Computed values

r²SCAN+U run on trigonal O9Sr3Ta2V in P-3m1 finished: electron effective mass in the ab plane = 0.74 m_0, electron mass parallel to the c-axis = 0.93 m_0
r²SCAN+SOC run on tetragonal Ag3Ba2Ga4Pd in P-4m2 finished: volume = 22.9 A^3/atom
r2SCAN run on orthorhombic Sc3Se in Pnma finished: Drude plasma frequency = 0.79 eV, √⟨v_F²⟩ = 1.43 ×10⁵ m/s, resistivity–mean free path product (ρλ) = 124 ×10⁻¹⁶ Ω m², min. plasma freq. = 0.54 eV, ħω_p (max) = 0.92 eV, ρλ product along the best axis = 95.5 ×10⁻¹⁶ Ω m²
r²SCAN+U run on monoclinic CrO7P2 in C2 finished: theoretical density = 3.46 g/cc
r²SCAN+rVV10 run on tetragonal CuAlSe2(101)/monoclinic Y2MoO6(110) junction finished: W_sep = 0.64 J/m^2, d_min (film–substrate) = 1.77 Å, dipole potential step across the interface = 0.30 eV
r2SCAN run on protoenstatite (MgO3Si), at 300 K finished: median phonon group velocity (heat-carrying modes, minimum-κ direction) = 2.7 km/s, median lifetime of heat-carrying phonons along the direction of lowest thermal conductivity = 4.3 ps
r²SCAN+U and HSE06 run on Co-Cl boracite (B7ClCo3O13) in R3c finished: optical permittivity ε_opt = 3.14, phonon contribution to the static permittivity = 4.66, index of refraction = 1.77, birefringence magnitude = 0.036, below-gap reflectance = 0.077, electronic dipole polarizability = 22.0 Å³ per formula unit
LDA run on cubic CuMgNiZn in F-43m, at 5 GPa finished: lowest ω_opt(Γ) (< 0 if imaginary) = 170.3 cm^-1
r2SCAN run on Ba2Ni3Si5 in Ibam finished: volume = 19.9 A^3/atom
r2SCAN run on orthorhombic GaIrS(011) in Pmn21, a half-occupied layer of S termination above Ga and Ir, from the bulk band edges finished: valence band maximum below the vacuum level = 5.58 eV
r2SCAN run on tetragonal Ag8CaIn4 in I4/mmm finished: Ag 4d orbital occupancy per atom = 9.8, DOS-weighted average of E − E_F over occupied Ag 4d states = -5.05 eV, In 5s orbital occupancy per atom = 1.2, DOS-weighted average of E − E_F over occupied In 5s states = -6.37 eV, In 5p orbital occupancy per atom = 2.8, DOS-weighted average of E − E_F over occupied In 5p states = -3.20 eV
r²SCAN+rVV10 run on orthorhombic Cl7Ga2In in Pna21 finished: V_zz(In) = 1.80 ×10²¹ V/m², electric field gradient asymmetry η at the indium nucleus = 0.99, modulus of the indium nuclear quadrupole coupling e²Qq/h = 33.7 MHz, highest NQR transition frequency for In = 5.13 MHz
PET-MAD-S 1.6 (machine-learned potential) run on trigonal GaHPRb in P3m1 finished: elastic constant C44 = 28.38 GPa, VRH Poisson's ratio = 0.234, polycrystalline longitudinal sound velocity = 4.566 km/s, S-wave velocity of the polycrystalline material = 2.692 km/s, Θ_D (elastic) = 321.2 K
r2SCAN run on hexagonal Ba3MoO9Rh2 in P63/mmc finished: centroid of the Ba-projected phonon DOS = 99 cm^-1, centroid of the Rh-projected phonon DOS = 251 cm^-1, centroid of the Mo-projected phonon DOS = 276 cm^-1, centroid of the O-projected phonon DOS = 419 cm^-1
r2SCAN run on orthorhombic C2GeV4 in Cmcm finished: width of the hyperbolic frequency range = 0.00 eV, avg. Im ε_inter for λ from 800 to 2500 nm = 44
r2SCAN run on orthorhombic GaMgNiRu in Pmmm finished: V_zz(Ga) = -6.44 ×10²¹ V/m², electric field gradient asymmetry η at the gallium nucleus = 0.47, modulus of the gallium nuclear quadrupole coupling e²Qq/h = 26.6 MHz, highest NQR transition frequency for Ga = 13.8 MHz